Simulation summary

Within HSE, SmCrTeO₆ [P-31c] (remark: 4f levels left out) is found to have a calculated least direct gap of 4.63 eV and a calculated band gap with spin-orbit coupling of 4.48 eV.